{"compound": "ScGaSi2O7", "space_group": "C2", "method": "GGA-PBEsol", "conventional cell volume [Å³]": 239.4, "number of formula units Z": 2, "volume per atom [Å³]": 10.88}
{"compound": "tetragonal SnK₂Br₆", "method": "PBE+D3", "conventional cell volume [Å³]": 608.2, "number of formula units Z": 2}
{"compound": "Li2TeI6", "space_group": "R-3", "method": "r²SCAN+D3(BJ)", "conventional cell volume (hexagonal axes, 27 atoms) [Å³]": 944.4}
{"compound": "GaInAsN", "space_group": "Pmm2", "method": "GGA-PBEsol", "conventional cell volume (4 atoms) [Å³]": 74.23}
{"compound": "Sb2O3", "space_group": "Fd-3m", "method": "PET-OMATPES (a learned potential that was trained on r²SCAN), at its own relaxed structure and not DFT's", "conventional cell volume (80 atoms) [Å³]": 1394}
{"compound": "Pt₄Mo", "space_group": "I4/m", "method": "GGA-PBEsol", "conventional cell volume [Å³]": 149.4, "number of formula units Z": 2}
{"compound": "NiAgRbCl₆", "space_group": "P312", "method": "r²SCAN+U+rVV10", "conventional cell volume (9 atoms) [Å³]": 252.2}
{"compound": "BaBr₂", "space_group": "P4/n", "method": "r²SCAN+rVV10", "conventional cell volume (30 atoms) [Å³]": 1071}
{"compound": "In₃Rh₂", "space_group": "P3̄m1", "method": "r²SCAN+SOC", "conventional cell volume [Å³]": 95.78, "number of formula units Z": 1, "volume per atom [Å³]": 19.16}
{"compound": "Rh₇Ir", "space_group": "Fm3̄m", "method": "PET-MAD-S 1.6 (machine-learned potential)", "conventional cell volume [Å³]": 441.8, "number of atoms in the cell": 32}
{"compound": "Al₄Rb₃KAs₄O₂", "space_group": "P1", "method": "HSE06", "conventional cell volume [Å³]": 336.8, "number of formula units Z": 1}
{"compound": "Au₄Sc₂YLaSi₄", "space_group": "C2/m", "method": "r²SCAN", "conventional cell volume [Å³]": 480.6, "number of atoms in the cell": 24}